CaAgTeF (P4/nmm) / DFT (PBEsol) / lowest ω_opt(Γ) (< 0 if imaginary) 57.20 cm⁻¹ / ε_∞ (isotropic average) 7.314 / directionally averaged linear coefficient of thermal expansion (CTE) at 300 K 20.31 ×10⁻⁶ K⁻¹ / macroscopic Grüneisen parameter at 300 K 1.851 / constant-pressure heat capacity at 300 K 98.28 J/(mol K) / S at 298.15 K 152.36 J/(mol K)
LuFeB2 (Pnma) / a learned potential, quasi-harmonic to first order, at constant pressure, on a structure that the potential relaxed and DFT didn't / heat capacity at constant pressure at 300 K by a learned potential 75.6 J/(mol K)
In3P2As (I-4m2) / DFT (PBEsol) / lowest ω_opt(Γ) (< 0 if imaginary) 51.39 cm⁻¹ / directionally averaged linear coefficient of thermal expansion (CTE) at 300 K 4.739 ×10⁻⁶ K⁻¹ / macroscopic Grüneisen parameter at 300 K 0.614 / constant-pressure heat capacity at 300 K 138.54 J/(mol K) / S at 298.15 K 207.54 J/(mol K)
CuAlO2 (R-3m) / PET-OMAD, quasi-harmonic to first order, at constant pressure (on a structure that the potential relaxed and DFT didn't) / heat capacity at constant pressure at 300 K by a learned potential 72.4 J/(mol K)
CoAl3O6 (R3) / PBEsol, quasi-harmonic to first order, at constant pressure / constant-pressure heat capacity at 300 K calculated with PBEsol 166 J/(mol K)
SrRh2Ge2 (I4/mmm), element: Ge / PBEsol, harmonic, at constant volume / constant-volume heat capacity at 298 K (PBEsol, harmonic approximation) 117.5 J/(mol K)
FrRbHfF6 (Cm), temperature: 300 / PET-MAD, anharmonic (SCPH), at 300 K, on a structure that the potential relaxed and DFT didn't / SCPH atomic volume at 300 K using a machine learning interatomic potential 22.38 Å³/atom / vibrational entropy at 300 K by SCPH in a learned potential 328.5 J/(mol K)
ZrNiGe half-Heusler / DFT (PBEsol) / lowest ω_opt(Γ) (< 0 if imaginary) 218.1 cm⁻¹ / directionally averaged linear coefficient of thermal expansion (CTE) at 300 K 7.803 ×10⁻⁶ K⁻¹ / macroscopic Grüneisen parameter at 300 K 1.528 / constant-pressure heat capacity at 300 K 69.96 J/(mol K) / S at 298.15 K 85.29 J/(mol K) / birefringence n_∥ − n_⊥ relative to the optic axis 0.000